Calculated properties

Within PBEsol, In (space group I4/mmm) (+2% uniaxial strain along [100]) is found to have a phonon-limited resistivity at 300 K of 8.0 μΩ cm. In the lab, unstrained In (face-centered tetragonal, I4/mmm) shows a resistivity of 8.4 μΩ cm (273 K). Within r²SCAN, Ta2Si (space group I4/mcm) is found to have a phonon-limited resistivity at 300 K of 35.5 μΩ cm. Experiment gives Ta2Si (I4/mcm) a resistivity of 124 μΩ cm (293 K).